DFT results

We ran DFT-r2SCAN on monoclinic Ti2Ni3Cu2 [C2/m, #12] and found that its unscreened plasma frequency is 3.33 eV, its root-mean-square Fermi velocity is 3.45 ×10⁵ m/s, its bulk resistivity × electron mean free path is 16.2 ×10⁻¹⁶ Ω m², its smallest principal plasma frequency is 2.72 eV, its ħω_p (max) is 3.75 eV and its ρ × λ (best axis) is 12.4 ×10⁻¹⁶ Ω m².
We ran DFT-r2SCAN on rhombohedral Ti6MoAl [R-3m, #166] and found that its E_f is -0.14 eV per atom.
When monoclinic Li2PuCl8 [C2/m, #12] is calculated with r2SCAN+rVV10 shifted to the HSE06 gap, the static refractive index n(0) is 1.74, the clamped-ion dielectric permittivity ε(∞) is 3.04, the optical constant n at 589 nm is 1.80, the long-wavelength birefringence is 0.226, the birefringence value (Δn) at λ = 589 nm is 0.274 and the absorption threshold for vertical transitions at α = 1 μm⁻¹ is 2.60 eV.
When zinc-blende BeSe [F-43m] (+0.8% biaxial strain in the (110) plane) is calculated with DD-RSH-CAM, the computed minimum direct band gap is 5.646 eV. Experiment gives unstrained BeSe (zincblende, F-43m) a smallest direct gap of 5.5 eV (direct gap at zone centre).
We ran r2SCAN+rVV10 on CHKN2 [P212121] and found that its hole effective mass along b is 5.8 m_0, its hole mass along the a-axis is 6.3 m_0 and its mh* (∥ c) is 6.5 m_0.
When monoclinic Mg2Ag3Zn4 [C2/m, #12] is calculated with DFT-r2SCAN, the elastic stiffness C46 is 1.3 GPa.
We ran r2SCAN+rVV10 with HSE06 band edges on R-3c IrF3(10-14) on Fm-3m Rb2Te(110) and found that its VBO (IrF3 − Rb2Te) is -1.02 eV and its CBO (IrF3 − Rb2Te) is -0.31 eV.
We ran r2SCAN+rVV10 on Sb3Te [Cmcm] and found that its avg. Bader charge (Sb) is 0.06 e and its avg. Bader charge (Te) is -0.19 e.
When orthorhombic Sr2Ni5Zn5 [Pmmm, #47] is calculated with DFT-r2SCAN, the worst-axis ρ0λ is 23.7 ×10⁻¹⁶ Ω m².
When tetragonal Ga2AsP (112) [zincblende (110)] covered by cubic CuCl (110), fit 2 is calculated with r2SCAN+rVV10, the W_sep is 1.01 J m-2, the minimum film–substrate interatomic distance is 2.17 Å and the interface dipole Δ is -0.03 eV.
We ran DFT-r2SCAN on Ba2SrBiO6 [P-31c] and found that its electron occupation of the 2p subshell per oxygen atom is 5.1 and its normalized first moment of the occupied O 2p projected density of states about EF is -1.19 eV.
When an orthorhombic Sc3Rh(110) slab [Pnma, #62] (7.8 Å film) is calculated with DFT-r2SCAN, the mean nearest-neighbor separation is 2.564 Å, the distance between the top and bottom atomic planes of the slab is 6.429 Å and the minimum atomic pair distance r_min is 2.470 Å.
We ran DFT-PBEsol on Hf3C2F [P-3m1] and found that its frequency of the lowest Γ-point optical mode (negative values denote imaginary frequencies) is 41.97 cm-1.
When monoclinic thorium tellurite (Th(TeO3)2) [P2_1/c, #14] is calculated with DFT-r2SCAN, the density of states effective mass for electrons is 3.3 m_0, the effective density of states at the conduction band edge at room temperature is 1.5e+20 cm⁻³, the energy separation between the two lowest conduction bands is 0.00 eV, the hole effective mass mp* is 6.4 m_0, the mh* (DOS) is 9.0 m_0 and the effective density of states for holes at room temperature is 6.7e+20 cm⁻³.
We ran DFT-PBEsol on rhombohedral LiIn2BiI6 [R3, #146] and found that its C13 is 5.11 GPa, its C33 is 13.06 GPa, its C44 is 5.10 GPa, its νH is 0.277, its polycrystalline longitudinal elastic wave velocity vl is 1.849 km s⁻¹ and its polycrystalline shear wave velocity is 1.026 km s⁻¹.
We ran r2SCAN with HSE06 band edges on V_Cu in monoclinic CuAlTeS [Cc, #9] (in the growth that favours it most) and found that its formation energy at the VBM for charge state 0 is 0.84 eV and its formation energy at the VBM for charge state -1 is 0.92 eV.